Computed values

Tm2Ni3Si5 [Ibam] / r2SCAN / formation energy: -0.81 eV per atom
Al2B4N3P3 [C222] / PBEsol / formation energy: -0.46 eV per atom
WIr3Si4 [C2/m] / r2SCAN / formation energy: -0.58 eV per atom
Gd4O5 [C2] / r2SCAN / formation energy: -3.31 eV per atom
AgZnGaS3 [I-42d] / r2SCAN / formation energy: -0.73 eV per atom
RuCuZn2 [I4/mmm] / r2SCAN / formation energy: -0.07 eV per atom
Nb2Ga [I4/mmm] / PBEsol / formation energy: -0.22 eV per atom
Cd3Mg2S3Se2 [R3m] / PET-OMat-S (machine-learned potential) / formation energy: -0.90 eV per atom
Lu4Sn3PbO14 [R-3m] / HSE06 / formation energy: -2.53 eV per atom
CeNiC2 [Amm2] / B3LYP / formation energy: -0.35 eV per atom
aluminium iodide [P2_1/c] / revPBE+D3 / formation energy: -0.58 eV per atom [observed: formation enthalpy = -75 kcal/mol, or -0.813 eV/atom (298 K)]
AuUI6 [C2/m] / r2SCAN+rVV10 / formation energy: -0.65 eV per atom
CsCl-type LuPd [Pm-3m] / revPBE / formation energy: -0.90 eV per atom
AuNiS2 [C2/c] / PBEsol / formation energy: -0.26 eV per atom
V2CrSi [P4_2/mmc] / r2SCAN / formation energy: -0.44 eV per atom
Zn2SnP2Te [I-4m2] / r2SCAN+rVV10 / formation energy: -0.34 eV per atom
manganese bromide [P-3m1] / BEEF-vdW, with its ensemble's spread / formation energy: -0.94 eV per atom [observed: formation enthalpy = -1.33 eV/atom (hexagonal, 298 K)]
Ca2MnPt3Ge4 [P-4m2] / r2SCAN / formation energy: -0.76 eV per atom
CsMg3ZnPAs2 [Pmm2] / r2SCAN+rVV10 (remark: doubtful: it includes the strain energy of another functional's geometry) / formation energy: -0.72 eV per atom
Cu3Si4 [I4/mmm] / r2SCAN / formation energy: 0.38 eV per atom
Y2Cu2In [Immm] / r2SCAN+D3(BJ) / formation energy: -0.40 eV per atom
Sr2NpO5 [C2/c] / r2SCAN+U / formation energy: -3.26 eV per atom
La2ZrS5 [Pnma] / LDA / formation energy: -2.12 eV per atom
ZnMnSnSe4 [Imma] / r2SCAN / formation energy: -0.65 eV per atom